DFT results

crystal	space group	system	method	remark	ΔE_f [eV atom⁻¹]
TmCu2Ge2	I4/mmm	-	r2SCAN	-	-0.5
NdCuSb2	P4/nmm	treated as non-magnetic	r2SCAN+rVV10	-	-0.8
Y6MnSi2S14	P3	-	r2SCAN	-	-1.9
K2OsO2F4	C2/m	-	HSE06	doubtful: two programs disagree under PBEsol	-2.0
NiAl2	C2/m	-	LDA	-	-0.3
Nb2Ru3In	P4/mmm	-	LDA	doubtful: it includes the strain energy of another functional's geometry	-0.2
Tl2AgInSb2Te2Se4	P-3m1	-	r2SCAN	-	-0.4
CsRh3O6	C2/m	-	r2SCAN	-	-1.1
HfAuF6	Fm-3m	-	SOGGA	-	-2.5
TaPd4Zn5	P4/mmm	-	r2SCAN	-	-0.5
Er2Fe12P7	Pm	-	r2SCAN	-	-0.6
Sr4Pt2Cu	R-3m	-	r2SCAN	-	-0.5
Cs3As	P63cm	-	vdW-DF2	-	-0.4
MgTiAu2	P63/mmc	-	r2SCAN+SOC	-	-0.5
Nb3V3Ru2	C2/m	2 + 2 superlattice	OFR2	doubtful: it includes the strain energy of another functional's geometry	-0.2
Ag2PtZrO5	P21/c	-	r2SCAN	-	-1.3
BaAg2MnV2O8	P-3	-	r2SCAN+U	-	-2.1
BaScSn	P4/nmm	-	r2SCAN+rVV10	-	-0.7
Pt2Te3	P63/mmc	-	LDA	-	-0.3
Li5Zn2Ge2	P-3m1	-	r2SCAN	-	-0.4
RuPSe	P21/c	-	SCAN	doubtful: it includes the strain energy of another functional's geometry	-0.5
La2YAl2	Immm	-	r2SCAN	-	-0.3
Sc2Co2Zn	Immm	-	r2SCAN	-	-0.3
Y2O2Te	I4/mmm	-	r2SCAN	-	-3.3
Sc2RuCu	P4/mmm	-	r2SCAN	-	-0.5
Ca3EuSb2O	I4mm	-	r2SCAN+rVV10	-	-1.9
Pd3Au4	Immm	-	r2SCAN	doubtful: it includes the strain energy of another functional's geometry	-0.1
LaPb7	Fm-3m	-	r2SCAN	-	-0.2
Cu2PtZrO5	C2	-	r2SCAN	-	-1.5
Cu5Si	P-62m	-	r2SCAN	-	-0.1
Mn3Al3SiGe2	Amm2	-	r2SCAN	-	-0.1
CaSn2O5	P-1	-	r2SCAN	-	-2.2